With PBEsol+DMFT, we obtain for MgZr3Ir2NiGa2 [Amm2] an electronic heat capacity coefficient γ of 14.418 mJ/(mol K²).
Calculations on rhombohedral trinickel diselenide (Ni3Se2) [R32] with PBEsol+DMFT yield an electronic heat capacity coefficient γ of 8.615 mJ/(mol K²).
With PBEsol+DMFT, we obtain for intermetallic Pt2NiAl3 [P4/mmm] an electronic heat capacity coefficient γ of 4.968 mJ/(mol K²).
With PBEsol+DMFT, we obtain for CoNiCu3Al5 [P4mm] an electronic heat capacity coefficient γ of 11.76 mJ/(mol K²).
Calculations on Ni2InSn3 [P42/mcm] with PBEsol+DMFT yield an electronic heat capacity coefficient γ of 7.680 mJ/(mol K²).
Calculations on TcPdO4 [P21/c] (+3% biaxial strain in the (001) plane) with PBEsol+DMFT yield an electronic heat capacity coefficient γ of 14.628 mJ/(mol K²).
Calculations on a slab cut parallel to the (110) plane of tungsten ruthenium silicide WRu2Si (slab thickness of about 8 Å, surface indexed in the ordered cell) with PBEsol+DMFT yield an electronic heat capacity coefficient γ of 7.912 mJ/(mol K²).
Calculations on the indium titanium tin oxide In3TiSn2O6 [C2/m] (C2/m chemical order, 67% hetero-pairs) with PBEsol+DMFT yield an electronic heat capacity coefficient γ of 31.58 mJ/(mol K²).
With PBEsol+DMFT, we obtain for an intermetallic Nb4W5(1 0 0) slab [I4/mmm] (9.6 Å thick) an electronic heat capacity coefficient γ of 25.839 mJ/(mol K²).
Calculations on the tungsten titanium nitride W3TiN4 [Pm] with PBEsol+DMFT yield an electronic heat capacity coefficient γ of 3.016 mJ/(mol K²).
Calculations on B2 GaCo with PBEsol+DMFT yield an electronic heat capacity coefficient γ of 3.730 mJ/(mol K²).
Calculations on intermetallic Zr2PdZn3In2 [P-4m2] with PBEsol+DMFT yield an electronic heat capacity coefficient γ of 7.968 mJ/(mol K²).
With PBEsol+DMFT, we obtain for Zr3NiO [Cmcm] (+0.5% uniaxial strain along [100]) an electronic heat capacity coefficient γ of 8.800 mJ/(mol K²).
Calculations on an intermetallic RuCo2Al(1 1 0) slab [Fm-3m] (4.1 Å thick) with PBEsol+DMFT yield an electronic heat capacity coefficient γ of 60.00 mJ/(mol K²).
With PBEsol+DMFT, we obtain for MoW2S2Se2Te2 [P3m1] (ε_biax = -3% in the (0001) plane) an electronic heat capacity coefficient γ of 0.990 mJ/(mol K²).
With PBEsol+DMFT, we obtain for LiNi5 [P-62m] an electronic heat capacity coefficient γ of 91.26 mJ/(mol K²).